Calculations on NaCaVO4 [#63] with r²SCAN shifted to the HSE06 gap yield a refractive index at long wavelengths of 1.84, an electronic permittivity of 3.40, a refractive index at 589 nm of 1.88, a birefringence at long wavelengths of 0.042, a birefringence at 589 nm of 0.044 and a Abbe number of 30.